{"compound": "La2 Mg1", "space_group": "I4/mmm", "method": "SevenNet-0 (machine-learned potential)", "remark": "doubtful: it relaxed to a cell whose proportions differ from the given one's by over 8%", "conventional cell volume (Z = 2) [Å³]": 199.7}
{"compound": "CuInSn", "space_group": "P4/nmm", "method": "DFT-PBEsol", "conventional cell volume [Å³]": 125.9, "number of atoms in the cell": 6}
{"compound": "wulfenite (PbMoO4)", "space_group": "I41/a", "method": "r2SCAN+rVV10", "conventional cell volume (Z = 4) [Å³]": 352.6}
{"compound": "CsKAg4Te2Se", "space_group": "C2/m", "method": "r2SCAN+rVV10", "conventional cell volume [Å³]": 1045, "number of formula units Z": 4, "volume per atom [Å³]": 29.03}